When TaVN (tantalum vanadium nitride) (space group P4/nmm) is calculated with DFT (PBEsol), the unit cell volume (6 atoms) is 68.12 Å³ and the volume per atom is 11.35 Å³.
We ran DFT (PBEsol) on intermetallic Sc4TiMnCo6 (space group P-3m1) and found that its unit-cell volume (Z = 1) is 161.0 Å³.
When Zn2In2O5 (space group P63/mmc) is calculated with DFT (PBEsol), the unit cell volume is 232.9 Å³, the number of atoms in the cell is 18 and the volume per atom is 12.94 Å³.
We ran SevenNet-0+D3(BJ) (machine-learned potential) on HfNbO4 (hafnium niobium oxide) (space group C2/m) and found that its conventional cell volume (Z = 4) is 337.4 Å³.
When Mg15Hf16ZrN32 (magnesium hafnium zirconium nitride) (space group P-4m2) is calculated with r2SCAN meta-GGA, the cell volume V is 714.2 Å³ and the number of atoms in the cell is 64.
When NiCuSb4 (nickel copper antimonide) (space group P21/c) is calculated with r2SCAN meta-GGA, the unit cell volume (Z = 2) is 256.7 Å³.
We ran SCAN+rVV10 on CSe2 (space group P42/mnm) and found that its conventional cell volume is 180.5 Å³, its number of formula units Z is 2 and its volume per atom is 30.08 Å³.
We ran DFT (PBEsol) on intermetallic Ta2V4FeIr (space group Pm) and found that its cell volume V is 111.7 Å³ and its number of atoms in the cell is 8.
When La2AgPb (space group Fm-3m) is calculated with HSE06 hybrid DFT, the cell volume (16 atoms) is 484.6 Å³.
We ran DFT (PBE) on Ba3B2N4 (space group C2/m) and found that its unit cell volume is 740.5 Å³ and its number of formula units Z is 4.
When CaPbTi2O6 (calcium lead titanium oxide) (space group P4/mmm) is calculated with CHGNet 0.3.0 (machine-learned potential), the volume of the unit cell (10 atoms) is 121.4 Å³.
When Na2CeO3 (sodium cerium oxide) (space group C2/m) is calculated with r2SCAN meta-GGA, the cell volume V is 341.5 Å³ and the number of formula units Z is 4.
We ran r2SCAN+D3(BJ) on TiMoS4 (space group P-6m2) and found that its volume of the conventional unit cell is 110.6 Å³, its number of atoms in the cell is 6 and its volume per atom is 18.43 Å³.
We ran rigid-ion Morse (force field) on MgO (magnesium oxide) (space group I4/m) and found that its unit cell volume is 231.4 Å³ and its number of atoms in the cell is 16.
We ran DFT (PBEsol) on Sr2NbRuO6 (strontium niobium ruthenium oxide) (space group C2/m) and found that its conventional cell volume is 246.9 Å³, its number of formula units Z is 2 and its volume per atom is 12.34 Å³.
When intermetallic W3Ru (space group Pm-3m) is calculated with DFT-LDA, the unit cell volume (Z = 1) is 59.62 Å³ and the volume per atom is 14.90 Å³.